DFT results

Ti3SnO8 (Cmmm, no. 65) / HSE06, on the structure from r2SCANh, of the electrons alone, at long wavelengths / refractive index from the HSE06 hybrid functional: 2.320 / optical birefringence from the HSE06 hybrid functional: 0.201